{"formula": "Al6Cu3Ru", "sg": "P3m1, #156", "xc": "GAM", "conventional cell volume (Z = 1) [Å³]": 151.2}
{"formula": "As2Ge7Zn", "sg": "I-4m2, #119", "xc": "r2SCAN meta-GGA", "conventional cell volume (20 atoms) [Å³]": 455.2}
{"formula": "SeZr2", "sg": "P63/mmc, #194", "xc": "DFT (PBEsol)", "conventional cell volume (6 atoms) [Å³]": 126.8, "volume per atom [Å³]": 21.14}
{"formula": "AgCZr2", "sg": "P63/mmc, #194", "xc": "PET-OMat-S (machine-learned potential)", "conventional cell volume [Å³]": 139.5, "number of formula units Z": 2}
{"formula": "BrMgO6Tl", "sg": "P312, #149", "xc": "r2SCAN meta-GGA", "conventional cell volume [Å³]": 104.0, "number of atoms in the cell": 9}
{"formula": "zincblende AlAs", "xc": "r2SCAN meta-GGA", "conventional cell volume (Z = 4) [Å³]": 183.0}
{"formula": "SnTa", "sg": "P63mc, #186", "xc": "MACE-MPA-0 (machine-learned potential)", "conventional cell volume (Z = 4) [Å³]": 194.5}
{"formula": "TaNb2Ni2Al7", "sg": "Cm", "xc": "DFT (PBEsol)", "conventional cell volume (24 atoms) [Å³]": 358.0}
{"formula": "La3Cu4P4", "sg": "Immm", "xc": "r2SCAN meta-GGA", "conventional cell volume (Z = 2) [Å³]": 401.7, "volume per atom [Å³]": 18.26}
{"formula": "GaInN4ScY", "sg": "Pm, #6", "xc": "DFT (PBEsol)", "conventional cell volume (8 atoms) [Å³]": 116.7}
{"formula": "CdGaSbS", "sg": "R3m", "xc": "MS-PBEl", "conventional cell volume (hexagonal axes, 12 atoms) [Å³]": 332.0, "volume per atom [Å³]": 27.67}
{"formula": "Be3Zn3Se4Te2", "sg": "P3m1", "xc": "DFT (PBEsol)", "conventional cell volume (Z = 1) [Å³]": 256.9}
{"formula": "BiMg3Sb", "sg": "P3m1, #156", "xc": "r²SCAN+rVV10", "conventional cell volume [Å³]": 133.6, "number of atoms in the cell": 5, "volume per atom [Å³]": 26.71}
{"formula": "LiBa2Ag3Bi4", "sg": "P-4m2", "xc": "DFT (PBEsol)", "conventional cell volume [Å³]": 281.5, "number of formula units Z": 1}
{"formula": "Bi2FeO8Sb", "sg": "Cmmm, #65", "xc": "r2SCAN meta-GGA", "conventional cell volume (24 atoms) [Å³]": 315.1}
{"formula": "O4TaTi", "sg": "Cmmm, #65", "xc": "SevenNet-l3i5 (machine-learned potential)", "conventional cell volume (Z = 2) [Å³]": 137.6}